compound; space group; theory; absorption of a small sphere in water (400 to 700 nm) [μm²/μm³]; absorption of a small sphere in water (700 to 1350 nm) [μm²/μm³]
La6RhIrPt2; R3; DFT (r2SCAN); 18; 6.4
RhPt2Cu; R-3m; DFT (r2SCAN); 12; 2.0
AgInGa; F-43m; DFT (r2SCAN); 6.3; 3.1
Fe2TiSn; P4/mmm; DFT (r2SCAN); 16; 5.2
Y3Mg3Rh2Ga; P-62m; DFT (r2SCAN); 16; 5.2
MnPd3; I4/mmm; DFT (r2SCAN); 14; 4.9
Sr2RhPtZn6; Fm-3m; DFT (r2SCAN); 14; 11
Ba2AgTeO6; Fm-3m; DFT (r2SCAN); 10; 20
Ti3Co4Sn; P4/mmm; DFT (r2SCAN); 7.6; 3.0
Mg3Pt12Zn; P4/mmm; DFT (r2SCAN); 14; 3.8
ZrPtZn3; P2_1/m; DFT (r2SCAN); 16; 6.0
Ti5Sn3; P6_3/mcm; DFT (r2SCAN); 17; 4.4
ScTiCu4GaAl; P4/mmm; DFT (r2SCAN); 14; 6.6
Sr2CeBiO6; P2_1/c; DFT (r2SCAN); 10; 2.0
Pd2AuBi2; Immm; DFT (r2SCAN); 13; 3.7
Ca3LaIn2; Pmc2_1; DFT (r2SCAN); 27; 5.8
WRh8; I4/mmm; DFT (r2SCAN); 6.5; 2.2
Mg4PdAu5; C2/m; DFT (r2SCAN); 19; 2.3
CaNiIn; Pnma; DFT (r2SCAN); 22; 5.7
Dy2Pd2Cd; P4/mbm; DFT (r2SCAN); 22; 5.7
Hf4Ni2S; C2/m; DFT (r2SCAN); 16; 4.9
Ca3Ag3Au2; P-62m; DFT (r2SCAN); 33; 6.5
Zr5Rh; P4/mmm; DFT (r2SCAN); 15; 4.8
La2Ga2Ge; C2/m; DFT (r2SCAN); 15; 5.9